C16H14BaO8 (C2/c, No. 15) by HSE06 -> theoretical band gap 4.2 eV
TlSe-type In0.5Ga0.5Se by SCAN+rVV10 -> theoretical band gap 0.0 eV
ordered Mg0.4Cd0.6Se0.8Te0.2 (Imm2, No. 44) by r2SCAN -> theoretical band gap 1.4 eV
Li4Zr5N7 (P-3m1, No. 164) by r2SCAN -> theoretical band gap 0.0 eV
HgPb3Se3Te (R3m, No. 160), under an applied pressure of 4 GPa by HSE06 -> theoretical band gap 0.5 eV
VCoNi2Si5 (Imm2), (010) surface, 5.7 Å film by r2SCAN -> theoretical band gap 0.0 eV
BaCeAuSe2S (Cmcm) by r²SCAN+rVV10 -> theoretical band gap 0.7 eV
ordered Mg0.25Cd0.75Se0.75Te0.25 (P3m1, No. 156) by HSE06 -> theoretical band gap 1.2 eV
Ca4PCl5 (C2/m, No. 12) by r²SCAN+rVV10 -> theoretical band gap 2.2 eV
orthorhombic perchloroethane by HSE06 -> theoretical band gap 6.0 eV
K2Ag2MgCl6 (R-3m, No. 166) by HSE06 -> theoretical band gap 4.1 eV
Ba2Al2O5 (C2/m) by PBEsol -> theoretical band gap 3.8 eV
perovskite samarium orthochromite by vdW-DF3-opt2 (remark: 4f levels left out) -> theoretical band gap 1.4 eV
Pt7ZnGe2Bi2 (I4/mmm, No. 139) by HSE06 -> theoretical band gap 0.0 eV
C11H12Cl3NO3 (P-1, No. 2) by HSE06 -> theoretical band gap 4.9 eV
PtTeCl2 (P-1, No. 2) by HSE06 -> theoretical band gap 1.8 eV
MgZnO2 (P3m1) by HLE16 -> theoretical band gap 3.9 eV [observed: Mg0.5Zn0.5O (alloy): band gap = 4.5 eV (film, metastable solid solution)]
KAgHoCl5 (C2/c, No. 15) by HSE06 (remark: 4f levels left out) -> theoretical band gap 5.0 eV
TlRhO2 (P21/m, No. 11) by r²SCAN+rVV10 -> theoretical band gap 0.2 eV
Fe7(PO4)6 (P-1) by HSE06 -> theoretical band gap 1.5 eV
GdPt2Sn (P63/mmc, No. 194) by r2SCAN -> theoretical band gap 0.0 eV
ordered Mg0.5Cd0.5S (P1, No. 1) by r2SCAN -> theoretical band gap 2.5 eV
Ba3Mn4Zn4As4Te5 (I-4m2) by HSE06 -> theoretical band gap 0.0 eV
B2NAs (P-4m2, No. 115) by PBEsol+D3 -> theoretical band gap 0.0 eV
Ag2GaBS4 (I-4, No. 82) by r²SCAN+rVV10 -> theoretical band gap 2.1 eV
LaGdCl3 (C2/m, No. 12) by HSE06 -> theoretical band gap 0.8 eV
Sr3Al2O5Te (P4/mmm, No. 123) by HSE06 -> theoretical band gap 1.5 eV
Sr2AgCuF8 (P-1) by HSE06 -> theoretical band gap 3.1 eV
Mn3GeN (Cmcm, No. 63) by r2SCAN -> theoretical band gap 0.0 eV
Al3BC (P63cm) by HSE06 -> theoretical band gap 1.0 eV
Sc2Si4O11 (P-1, No. 2), under an applied pressure of 1.5 GPa by GW (G0W0@HSE06) -> theoretical band gap 7.7 eV
2H-SiC (P63mc) by GW (G0W0@r²SCAN) -> theoretical band gap 3.5 eV [observed: band gap = 3.2 eV (2H)]